{"compound": "cubic silver(I) oxide", "method": "GGA-PBEsol", "volume of the conventional unit cell (6 atoms) [Å³]": 104.5}
{"compound": "Zr₄N₃", "space_group": "I4/mmm, #139", "method": "GGA-PBEsol", "conventional cell volume [Å³]": 189.4, "number of formula units Z": 2}
{"compound": "RbTlSeO₃", "space_group": "P3̄m1, #164", "method": "r²SCAN", "unit-cell volume (Z = 2) [Å³]": 254.6, "volume per atom [Å³]": 21.22}
{"compound": "Ti2SnC MAX phase", "space_group": "P63/mmc", "method": "GGA-PBEsol", "cell volume [Å³]": 116.3, "number of formula units Z": 2, "volume per atom [Å³]": 14.54}
{"compound": "InAl₃TeSe₃", "space_group": "Cm, #8", "method": "PET-OMat-S+D3(BJ) (machine-learned potential)", "volume of the conventional unit cell [Å³]": 435.4, "number of formula units Z": 2}
{"compound": "Zn₄SSe₂Te", "space_group": "C222, #21", "method": "GGA-PBEsol", "cell volume V (48 atoms) [Å³]": 1096, "volume per atom [Å³]": 22.84}
{"compound": "AgCo₂O₄", "space_group": "Imma, #74", "method": "r²SCAN+U", "unit-cell volume (28 atoms) [Å³]": 285.6}
{"compound": "Hf3NiCo2", "space_group": "P-3m1", "method": "PET-OMat-S (machine-learned potential)", "cell volume V (Z = 2) [Å³]": 188.9, "volume per atom [Å³]": 15.74}
{"compound": "Cu₄PtNi₂Al", "space_group": "R3̄m, #166", "method": "EAM (force field)", "volume of the unit cell (hexagonal axes, 24 atoms) [Å³]": 295.0, "volume per atom [Å³]": 12.29}
{"compound": "Cd₂Hg₂SSeTe₂", "space_group": "Cmm2, #35", "method": "r²SCAN", "unit-cell volume [Å³]": 499.8, "number of formula units Z": 2}
{"compound": "Y4Pt3Pd", "space_group": "P4/mmm", "method": "HSE", "unit cell volume [Å³]": 169.5, "number of formula units Z": 1}
{"compound": "Pd2Cu2Zn", "space_group": "I4/mmm", "method": "r²SCAN", "unit cell volume (10 atoms) [Å³]": 131.3}
{"compound": "NbSnS₃Se", "space_group": "P3m1, #156", "method": "r²SCAN+rVV10", "unit cell volume (Z = 1) [Å³]": 131.4}
{"compound": "V₂CO", "space_group": "R3̄m, #166", "method": "PET-OMat-S (machine-learned potential)", "unit cell volume (hexagonal axes, 12 atoms) [Å³]": 119.5}
{"compound": "Fe7C3", "space_group": "Pnma", "method": "OFR2", "conventional cell volume (40 atoms) [Å³]": 356.4, "volume per atom [Å³]": 8.910}
{"compound": "LuTaO4", "space_group": "I41/a", "method": "r²SCAN+rVV10", "unit cell volume (Z = 4) [Å³]": 281.0}
{"compound": "Na3Cu2H6", "space_group": "I4/mmm", "method": "r²SCAN", "volume of the conventional unit cell [Å³]": 224.2, "number of formula units Z": 2}
{"compound": "SiO2", "space_group": "P6322", "method": "HSE", "cell volume (Z = 4) [Å³]": 191.0, "volume per atom [Å³]": 15.91}
{"compound": "CaLaFe4Si4", "space_group": "P4/mmm", "method": "GGA-PBEsol", "unit cell volume (10 atoms) [Å³]": 153.3}
{"compound": "ZnAlON", "space_group": "Pmc2₁, #26", "method": "r²SCAN", "conventional cell volume (Z = 2) [Å³]": 88.24}
{"compound": "HfGeSe", "space_group": "P4/nmm, #129", "method": "LDA", "unit cell volume (6 atoms) [Å³]": 107.1, "volume per atom [Å³]": 17.86}
{"compound": "Cs2PCl6", "space_group": "Fm-3m", "method": "r²SCAN+rVV10", "unit-cell volume (Z = 4) [Å³]": 1027}
{"compound": "indium(I) selenide", "space_group": "P2₁/m, #11", "method": "r²SCAN", "cell volume [Å³]": 161.0, "number of atoms in the cell": 6}
{"compound": "Al₅Ga₃P₄As₄", "space_group": "Cm, #8", "method": "HSE", "volume of the unit cell (32 atoms) [Å³]": 710.5}
{"compound": "cubic BaZrO3", "space_group": "Pm-3m", "method": "rigid-ion Morse (force field)", "unit cell volume (Z = 1) [Å³]": 73.89}
{"compound": "LiScTe2", "space_group": "I-42d", "method": "r²SCAN+rVV10", "unit cell volume [Å³]": 532.5, "number of atoms in the cell": 16}
{"compound": "CaGeTe2", "space_group": "R-3m", "method": "PET-OMAD-S (machine-learned potential)", "unit cell volume (hexagonal axes) [Å³]": 346.5, "number of formula units Z": 3, "volume per atom [Å³]": 28.88}
{"compound": "Li₅BiS₄", "space_group": "R3̄m, #166", "method": "r²SCAN+rVV10", "cell volume V (hexagonal axes, 60 atoms) [Å³]": 1087}
{"compound": "PbAl2ZrO6", "space_group": "Imm2", "method": "MACE-MPA-0 (machine-learned potential)", "conventional cell volume [Å³]": 219.7, "number of formula units Z": 2}
{"compound": "ordered NaBr₀.₅Cl₀.₅", "space_group": "P4/mmm, #123", "method": "TPSS", "unit cell volume [Å³]": 100.1, "number of atoms in the cell": 4}
{"compound": "GdCoNi₃B", "space_group": "P6/mmm, #191", "method": "r²SCAN", "volume of the conventional unit cell (Z = 2) [Å³]": 149.5}
{"compound": "RbLi₂OCl", "space_group": "P4/mmm, #123", "method": "MACE-MPA-0+D3(BJ) (machine-learned potential)", "cell volume (5 atoms) [Å³]": 98.92}